Simulation summary

Compound; Space group; Functional; Result
NaAgGa₂O₄; Pc; HSE06; "unit cell volume 216.6 Å³; number of atoms in the cell 16; volume per atom 13.54 Å³"
Ba₄Ge₂O; P2₁/m; r2SCAN+rVV10; "unit cell volume (Z = 2) 473.5 Å³; volume per atom 33.82 Å³"
Sc₂Mg₂CuAu₂Zn; P4̄m2; r²SCAN; "unit cell volume 140.4 Å³; number of atoms in the cell 8"
half-Heusler yttrium platinum antimonide; -; r²SCAN; unit cell volume (12 atoms) 285.5 Å³
chalcopyrite copper indium selenide; -; CHGNet 0.3.0 (machine-learned potential); unit cell volume (Z = 4) 405.3 Å³
RuAu₃; Pm3̄m; LDA; "unit cell volume 63.17 Å³; number of formula units Z 1"
CsTl₂CuBr₅; I422; r2SCAN+U+rVV10; unit cell volume (36 atoms) 1153 Å³
BiCdO₂Br; P2₁/m; r2SCAN+rVV10; "unit cell volume 197.3 Å³; number of atoms in the cell 10; volume per atom 19.73 Å³"